DFT results

With r2SCAN, we obtain for Ca3InN3 [Cmcm] (at 600 K) a lattice thermal conductivity within one 100 nm grain (a) of 2.1 W/(m K), a lattice thermal conductivity within one 100 nm grain (b) of 1.8 W/(m K) and a lattice thermal conductivity within one 100 nm grain (c) of 2.2 W/(m K).
With r2SCAN, we obtain for FeAsP [Pmn21] (at 300 K) a lattice thermal conductivity within one 100 nm grain (a) of 29 W/(m K), a lattice thermal conductivity within one 100 nm grain (b) of 16 W/(m K) and a lattice thermal conductivity within one 100 nm grain (c) of 20 W/(m K).
With r2SCAN, we obtain for CrGaSe3 [Pnma] (calculated at 600 K) a lattice thermal conductivity within one 100 nm grain (a) of 1.3 W/(m K), a lattice thermal conductivity within one 100 nm grain (b) of 6.1 W/(m K) and a lattice thermal conductivity within one 100 nm grain (c) of 1.4 W/(m K).
Calculations on Al2GeO4 [Ama2] (calculated at 600 K) with r2SCAN yield a lattice thermal conductivity within one 100 nm grain (a) of 3.5 W/(m K), a lattice thermal conductivity within one 100 nm grain (b) of 3.3 W/(m K) and a lattice thermal conductivity within one 100 nm grain (c) of 4.9 W/(m K).